Computed values

crystal, space group, method, calculated energy band gap [eV]
cubic Si19C4, "I-43m, No. 217", HSE06, 0.00